NiAs-type TiSb (P63/mmc) / r2SCAN meta-GGA / shear modulus of elasticity: 51 GPa / modulus of elasticity: 130 GPa